DFT-HSE06 predicts that a C interstitial (C_i) in hexagonal boron nitride has a transition level above valence band (0/-1) of 2.30 eV, a transition level below conduction band (0/-1) of 3.22 eV, a transition level above valence band (-1/-2) of 3.95 eV and a transition level below conduction band (-1/-2) of 1.57 eV. DFT-HSE06 gives a N dopant on an O site neighboring an Y dopant on a Hf site (N_O–Y_Hf) in hafnon (hafnium orthosilicate) (remark: N_O–Y_Hf(+4) may not be converged; the host may rearrange around N_O–Y_Hf(+1); the host may rearrange around N_O–Y_Hf(+4)) a transition level above valence band (+4/+1) of 1.24 eV and a transition level below conduction band (+4/+1) of 6.00 eV.